We ran DFT (PBEsol) on CaF₂ (calcium fluoride) (Fm3̄m, #225) and found that its unit cell volume (Z = 4) is 159.8 Å³ and its volume per atom is 13.32 Å³.

When YRu₂Si₂ (I4/mmm, #139) is calculated with DFT (PBEsol), the cell volume (Z = 2) is 162.4 Å³.

When NiAs-type rhodium monotelluride is calculated with DFT (PBEsol), the unit cell volume is 77.89 Å³ and the number of atoms in the cell is 4.

When InGaTe (P3m1, #156) is calculated with r2SCAN meta-GGA, the cell volume V is 82.43 Å³ and the number of atoms in the cell is 3.

We ran r2SCAN meta-GGA on PtRh₂Zn (Cmmm, #65) and found that its unit-cell volume (Z = 2) is 112.4 Å³.

We ran PET-OMat-S (machine-learned potential) on YbPt (Pm-3m) and found that its volume of the conventional unit cell (2 atoms) is 40.42 Å³ and its volume per atom is 20.21 Å³.

When HfPtSi (Pnma, #62) is calculated with PET-OMat-S+D3(BJ) (machine-learned potential), the unit cell volume is 188.5 Å³ and the number of formula units Z is 4.

We ran optB86b-vdW on NaMgSb (R3̄m, #166) and found that its volume of the unit cell (hexagonal axes, 18 atoms) is 510.5 Å³ and its volume per atom is 28.36 Å³.

When Sr6Ge2OS (P21/c) is calculated with r2SCAN meta-GGA, the volume of the unit cell is 593.4 Å³ and the number of atoms in the cell is 20.

We ran r2SCANh on Mg₂VN₃ (Cmc2₁, #36) and found that its volume of the unit cell (Z = 4) is 285.8 Å³.

When HfTiVN₃ (P3m1, #156) is calculated with DFT (PBEsol), the unit cell volume is 58.39 Å³ and the number of atoms in the cell is 6.

We ran r2SCAN+SOC on Sc₃Pt₂Al (Immm, #71) and found that its conventional cell volume is 226.4 Å³ and its number of atoms in the cell is 12.

When CsFePuSe3 (Cmcm) is calculated with r2SCAN+rVV10, the cell volume V is 725.3 Å³ and the number of formula units Z is 4.

When B₂NP (P4̄m2, #115) is calculated with DFT-LDA, the volume of the conventional unit cell is 33.75 Å³ and the number of atoms in the cell is 4.

When Sc₂Ni₃Pt (R3̄m, #166) is calculated with DFT (PBEsol), the volume of the unit cell (hexagonal axes) is 254.3 Å³ and the number of atoms in the cell is 18.

We ran SevenNet-0 (machine-learned potential) on In₂AlAs₃ (P3m1, #156) and found that its volume of the conventional unit cell (Z = 1) is 165.3 Å³.

We ran r2SCAN+rVV10 on La₈GeAs₃Te₄ (R3̄m, #166) and found that its unit-cell volume (hexagonal axes) is 1522 Å³, its number of atoms in the cell is 48 and its volume per atom is 31.71 Å³.

We ran DFT (PBE) on YMn₆SnGe₅ (P6̄m2, #187) and found that its unit cell volume is 196.0 Å³, its number of atoms in the cell is 13 and its volume per atom is 15.07 Å³.

We ran CHGNet 0.3.0 (machine-learned potential) on hcp cadmium metal and found that its cell volume V is 45.27 Å³ and its number of atoms in the cell is 2.

We ran DFT (PBE) on CoPd (P6̄m2, #187) and found that its cell volume V is 26.90 Å³ and its number of atoms in the cell is 2.

When ordered In₀.₇₅Ga₀.₂₅Se (Pm, #6) is calculated with PET-OMat-S+D3(BJ) (machine-learned potential), the volume of the unit cell (16 atoms) is 449.2 Å³ and the volume per atom is 28.07 Å³.

When VRuCoSi₃ (R3m, #160) is calculated with SevenNet-l3i5 (machine-learned potential), the unit cell volume (hexagonal axes) is 252.8 Å³ and the number of atoms in the cell is 18.

When ordered Ga₀.₆₂₅Al₀.₃₇₅As (P4̄, #81) is calculated with r2SCAN meta-GGA, the volume of the unit cell (16 atoms) is 365.0 Å³ and the volume per atom is 22.81 Å³.

We ran PET-OMAD-S (machine-learned potential) on InScN2 (P-4m2) and found that its conventional cell volume is 59.36 Å³ and its number of formula units Z is 1.